Computed values

- TiV2Re3 (P4/mmm, No. 123): r2SCAN meta-GGA ε″ (interband, 0.5 eV) 24, ε″ (interband, 0.75 eV) 18, ε″ (interband, 1 eV) 32, ε″ (interband, 1.25 eV) 42, ε″ (interband, 1.5 eV) 37, ε″ (interband, 2 eV) 24
- In6MoO12 (R-3, No. 148): B1WC theoretical E_g^dir 3.642 eV